With r²SCAN and HSE06, we obtain for SrCu2(BO3)2 in I-42m a largest longitudinal e of 0.03 C/m², a largest longitudinal d of 1.1 pC/N, a largest shear d of 2.7 pC/N, a size of hydrostatic d of 0.0 pC/N, a largest longitudinal g of 18.5 mV m/N and a largest thickness coupling k2 of 0.0 %.
Calculations on Ca(SCN)2·4H2O in P3221 with r²SCAN+rVV10 and r²SCAN yield a largest longitudinal e of 0.02 C/m², a largest longitudinal d of 1.6 pC/N, a largest shear d of 3.1 pC/N, a size of hydrostatic d of 0.0 pC/N, a largest longitudinal g of 36.4 mV m/N and a largest thickness coupling k2 of 0.0 %.
With DFT (r2SCAN), we obtain for Ba2HfTiN4 in P4mm a largest longitudinal e of 0.87 C/m², a largest longitudinal d of 11.8 pC/N, a largest shear d of 12.8 pC/N, a size of hydrostatic d of 2.2 pC/N, a largest longitudinal g of 57.6 mV m/N and a largest thickness coupling k2 of 2.9 %.
Calculations on SrAlON in Pca2_1 with DFT (r2SCAN) yield a largest longitudinal e of 0.76 C/m², a largest longitudinal d of 4.9 pC/N, a largest shear d of 8.6 pC/N, a size of hydrostatic d of 2.5 pC/N, a largest longitudinal g of 37.5 mV m/N and a largest thickness coupling k2 of 1.8 %.
Calculations on SrNi2V2O8 in I4_1cd with r²SCAN+U and HSE06 yield a largest longitudinal e of 0.76 C/m², a largest longitudinal d of 5.4 pC/N, a largest shear d of 4.4 pC/N, a size of hydrostatic d of 4.6 pC/N, a largest longitudinal g of 43.3 mV m/N and a largest thickness coupling k2 of 3.1 %.
With r²SCAN+rVV10 and r²SCAN, we obtain for Ag3VSe2S2 in Cmm2 a largest longitudinal e of 0.10 C/m², a largest longitudinal d of 9.9 pC/N, a largest shear d of 18.4 pC/N, a size of hydrostatic d of 1.1 pC/N, a largest longitudinal g of 174 mV m/N and a largest thickness coupling k2 of 0.5 %.
Calculations on BaAl4S7 in Pmn21 with DFT (r2SCAN) yield a largest longitudinal e of 0.36 C/m², a largest longitudinal d of 5.8 pC/N, a largest shear d of 11.2 pC/N, a size of hydrostatic d of 0.4 pC/N, a largest longitudinal g of 44.4 mV m/N and a largest thickness coupling k2 of 1.3 %.
Calculations on fresnoite (Ba2TiSi2O8) with DFT (r2SCAN) yield a largest longitudinal e of 1.06 C/m², a largest longitudinal d of 18.2 pC/N, a largest shear d of 43.9 pC/N, a size of hydrostatic d of 5.6 pC/N, a largest longitudinal g of 137 mV m/N and a largest thickness coupling k2 of 8.1 %.
Calculations on CaZr(SO4)3 in R3c with DFT (r2SCAN) yield a largest longitudinal e of 0.11 C/m², a size of hydrostatic d of 1.1 pC/N, a largest thickness coupling k2 of 0.2 %, a largest shear thickness coupling k2 of 0.2 %, a largest clamped film e31f of 0.08 C/m² and a largest harvesting figure of 0.11 GPa.
With r²SCAN+U and HSE06, we obtain for TiV3O9 in Cc a largest longitudinal e of 0.32 C/m², a largest longitudinal d of 5.2 pC/N, a largest shear d of 10.5 pC/N, a largest longitudinal g of 21.7 mV m/N, a largest thickness coupling k2 of 0.7 % and a largest shear thickness coupling k2 of 1.2 %.